{"compound": "Au8Al3 with 4/12 of the Al sublattice occupied by Bi", "method": "r2SCAN meta-GGA", "remark": "it fails the test of stability", "relative formation volume [%]": -2.80, "heat of formation (ΔH_form) [eV/atom]": -0.1343, "energy relative to competing phases [eV/atom]": 0.0588}
{"compound": "Cu11Sb3 with 1/6 of the Sb sublattice occupied by Bi", "method": "r2SCAN meta-GGA", "relative formation volume [%]": -10.9, "heat of formation (ΔH_form) [eV/atom]": 0.106, "energy relative to competing phases [eV/atom]": 0.10}
{"compound": "Ni3Sb with Ag on 5 of 18 Ni sites and Ga on 3 of 6 Sb sites", "method": "r2SCAN meta-GGA", "remark": "it fails the test of stability", "relative formation volume [%]": -14.6, "heat of formation (ΔH_form) [eV/atom]": -0.0158, "energy relative to competing phases [eV/atom]": 0.19}
{"compound": "CoGa3 with 1/8 of the Co sublattice occupied by Ag", "method": "r2SCAN meta-GGA", "remark": "it fails the test of stability", "relative formation volume [%]": -9.23, "heat of formation (ΔH_form) [eV/atom]": -0.1165, "energy relative to competing phases [eV/atom]": 0.0542}
{"compound": "CuGa2 with 1/7 of the Cu sublattice occupied by Pt", "method": "r2SCAN meta-GGA", "relative formation volume [%]": -8.28, "heat of formation (ΔH_form) [eV/atom]": -0.145, "energy relative to competing phases [eV/atom]": 0.011}
{"compound": "Pd5Al3", "method": "r2SCAN meta-GGA", "relative formation volume [%]": -6.60, "heat of formation (ΔH_form) [kJ/mol]": -664.8, "energy relative to competing phases [kJ/mol]": 0.232, "Young's modulus of elasticity [GPa]": 148, "bulk modulus B [GPa]": 174, "modulus of rigidity (G) [GPa]": 55}
{"compound": "Ag3Sn with Cu on 4 of 18 Ag sites and In on 1 of 6 Sn sites", "method": "r2SCAN meta-GGA", "relative formation volume [%]": -5.84, "heat of formation (ΔH_form) [eV/atom]": 0.0194, "energy relative to competing phases [eV/atom]": 0.047}
{"compound": "Ni2In with Cu on 6 of 16 Ni sites and Bi on 2 of 8 In sites", "method": "r2SCAN meta-GGA", "remark": "it fails the test of stability", "relative formation volume [%]": -14.72, "heat of formation (ΔH_form) [eV/atom]": 0.0403, "energy relative to competing phases [eV/atom]": 0.1515}
{"compound": "Cu3Al alloyed with Fe at 4 of 18 Cu positions and Zn at 2 of 6 Al positions", "method": "r2SCAN meta-GGA", "remark": "it fails the test of stability", "relative formation volume [%]": -2.91, "heat of formation (ΔH_form) [eV/atom]": -0.0904, "energy relative to competing phases [eV/atom]": 0.0622}
{"compound": "bulk NiBi", "method": "r2SCAN meta-GGA", "relative formation volume [%]": -18.82, "heat of formation (ΔH_form) [kJ/mol]": 4.54, "energy relative to competing phases [kJ/mol]": 4.54}
{"compound": "NiSb2 alloyed with Cu at 2 of 8 Ni positions and Ga at 3 of 16 Sb positions", "method": "r2SCAN meta-GGA", "remark": "it fails the test of stability", "relative formation volume [%]": -11.0, "heat of formation (ΔH_form) [eV/atom]": -0.108, "energy relative to competing phases [eV/atom]": 0.092}
{"compound": "Ni3Al", "method": "r2SCAN meta-GGA", "relative formation volume [%]": -7.63, "heat of formation (ΔH_form) [kJ/mol]": -163.80, "energy relative to competing phases [kJ/mol]": -19.92, "Young's modulus of elasticity [GPa]": 261.300, "bulk modulus B [GPa]": 202.4, "modulus of rigidity (G) [GPa]": 101.700}
{"compound": "CuAl alloyed with Pd at 1 of 10 Cu positions and Bi at 3 of 10 Al positions", "method": "r2SCAN meta-GGA", "remark": "it fails the test of stability", "relative formation volume [%]": -4.82, "heat of formation (ΔH_form) [eV/atom]": -0.0657, "energy relative to competing phases [eV/atom]": 0.2044}
{"compound": "Ni3Sn2 alloyed with Au at 6 of 12 Ni positions and Al at 3 of 8 Sn positions", "method": "r2SCAN meta-GGA", "remark": "it fails the test of stability", "relative formation volume [%]": -5.66, "heat of formation (ΔH_form) [eV/atom]": -0.248, "energy relative to competing phases [eV/atom]": 0.081}
{"compound": "Pd3In", "method": "r2SCAN meta-GGA", "relative formation volume [%]": -10.07, "heat of formation (ΔH_form) [kJ/mol]": -197.68, "energy relative to competing phases [kJ/mol]": -30.92}
{"compound": "bulk Au5Zn8", "method": "r2SCAN meta-GGA", "relative formation volume [%]": -0.955, "heat of formation (ΔH_form) [kJ/mol]": -230, "energy relative to competing phases [kJ/mol]": 22, "Young's modulus of elasticity [GPa]": 145, "bulk modulus B [GPa]": 127, "modulus of rigidity (G) [GPa]": 55}